Computed values

compound; space group; method; result
zinc tin nitride; #29; DFT (r2SCAN); "conventional cell volume 218.5 Å³; number of atoms in the cell 16"
GeAlGaO4; #9; r2SCAN+rVV10; "cell volume 390.9 Å³; number of atoms in the cell 28"
CdFeF6 (cadmium iron fluoride); #2; r2SCAN+U; unit cell volume (Z = 1) 107.4 Å³
Ge; P43212; DFT-PBEsol; unit-cell volume (12 atoms) 245.1 Å³
carborundum; #166; GFN1-xTB (tight binding); "unit cell volume (hexagonal axes) 290.6 Å³; number of atoms in the cell 24"
MgCu2SiO4; P-3m1; MACE-MPA-0 (machine-learned potential); cell volume V (8 atoms) 87.01 Å³
Lu2S; P63mc; DFT-PBEsol; conventional cell volume (Z = 2) 135.2 Å³
BeCd3Hg3S7 (beryllium cadmium mercury sulfide); #160; PET-OMat-S (machine-learned potential); unit cell volume (hexagonal axes, 42 atoms) 1041 Å³
HfSnSe4 (hafnium tin selenide); #82; DFT-PBEsol; unit cell volume (12 atoms) 362.7 Å³
MgPtBi; F-43m; DFT-PBE; "volume of the conventional unit cell (12 atoms) 278.4 Å³; volume per atom 23.20 Å³"
cubic Laves phase MgCu2; -; DFT-PBEsol; "unit cell volume 333.4 Å³; number of formula units Z 8"
Sc2Al3SiGe; #8; SevenNet-0 (machine-learned potential); "cell volume (14 atoms) 248.3 Å³; volume per atom 17.74 Å³"
In4GaAs3Sb2; #160; DFT (r2SCAN); "conventional cell volume (hexagonal axes) 900.6 Å³; number of atoms in the cell 30"
CaPd4Ge2; P42/mnm; DFT (r2SCAN); "volume of the conventional unit cell 240.4 Å³; number of atoms in the cell 14; volume per atom 17.17 Å³"
Zr3Fe8Cu; R3m; DFT (r2SCAN); "conventional cell volume (hexagonal axes) 510.1 Å³; number of formula units Z 3"
tetragonal indium(II) telluride; #140; MACE-MPA-0 (machine-learned potential); "unit cell volume 541.7 Å³; number of atoms in the cell 16"